DFT results

Compound  Space group  System  Method  Remark  Result
TiNbMnRu  P4mm, tetragonal  -  r²SCAN  metallic, and in good metals electrons carry most of the heat  Pugh's ratio B/G 2.12; longitudinal speed of sound 6.57 km/s; vt 3.54 km/s; average sound velocity 3.95 km/s; Debye temperature (ΘD) 484 K; minimum lattice thermal conductivity 1.3 W/(m·K)
Sr₅Rh₃  P6₃/mcm, hexagonal  -  r²SCAN  -  ε″ (interband, 0.5 eV) 43; ε″ (interband, 0.75 eV) 38; ε″ (interband, 1 eV) 23; ε″ (interband, 1.25 eV) 22; ε″ (interband, 1.5 eV) 20; ε″ (interband, 2 eV) 12
Hf3Pd2Cu  P4/mmm  -  r²SCAN  -  ħω_p (intraband, unscreened) 4.53 eV; minimum unscreened plasma energy over polarizations 3.75 eV; position of the lowest plasmon resonance 12.23 eV; plasmonic FOM (−Re ε/Im ε) at 633 nm 0.89; solar absorptance at zero transmittance 35 %; visible light transmission (VLT) through a 10 nm film 43 %
Sr₅InAl₂  I4/mcm, tetragonal  -  r²SCAN  -  magnetic moment per atom 0.05 μB per atom
TaNb2Mo3  P4/mmm  -  PET-MAD-S 1.6 (machine-learned potential)  -  enthalpy of formation -0.13 eV per atom
Cs₂ZnO₂  Ibam, orthorhombic  -  PBEsol  -  compression modulus 27 GPa
54ZrO₂-46HfO₂ glass (mol%)  -  -  r²SCAN  a learned potential made the glass  static k value 19.630
CaAuSb  P6₃mc, hexagonal  -  r²SCAN  -  compression modulus 50 GPa
ScSeS  P1̄, triclinic  valence-band holes  r2SCAN+SOC  -  S at carrier concentration 1e+18 cm⁻³ and T = 600 K 626 μV/K; S at carrier concentration 1e+19 cm⁻³ and T = 600 K 428 μV/K; S at carrier concentration 1e+20 cm⁻³ and T = 600 K 236 μV/K; S at carrier concentration 1e+21 cm⁻³ and T = 600 K 84 μV/K
Ti₆BSi₂  P6̄2m, hexagonal  -  PBEsol  -  ρph(300 K) in the ab plane 66.00 μΩ-cm; ρph(300 K) along c 13.52 μΩ-cm; electron-phonon interaction constant lambda 0.198; electron mean free path (EMFP) at room temperature 6.222 nm
29.9Ga₂O₃-57.1SnO₂-13ZnO glass (mol%)  -  -  r2SCAN+rVV10  a learned potential made the glass  harmonic heat capacity at 500 K 0.504 J/g·K; harmonic heat capacity at 600 K 0.521 J/g·K
V₂FeIr₉  P4/mmm, tetragonal  -  r²SCAN  -  mean atomic volume 13.8 Å³ per atom
AgMgPdF6  C2/c  -  r²SCAN  -  E_above_hull 66 meV/atom; cohesive energy per atom 3.72 eV per atom; crystallographic density Dx 4.69 g/cm³
C₂₄H₂₄O₁₈Yb₂  P1̄, triclinic  -  r2SCAN+rVV10  -  modulus of the Yb atomic spin moment with SO coupling 0.87 μB; total spin moment M_spin with spin–orbit coupling (SOC) 0.91 μB per formula unit
Ba₅Mg₂  Ibam, orthorhombic  -  r²SCAN  -  EFG tensor eigenvalue Vzz for Mg 0.58 ×10²¹ V/m²; (Vxx − Vyy)/Vzz at the Mg site 0.78; Mg quadrupolar coupling constant CQ (absolute value) 2.81 MHz; highest Mg NQR frequency 0.771 MHz
BaZn₂Ga₂  I4/mmm, tetragonal  -  r²SCAN  -  ħω_p (intraband, unscreened) 5.80 eV; minimum unscreened plasma energy over polarizations 4.57 eV; position of the lowest plasmon resonance 11.00 eV; plasmonic FOM (−Re ε/Im ε) at 633 nm 0.80; solar absorptance at zero transmittance 36 %; visible light transmission (VLT) through a 10 nm film 32 %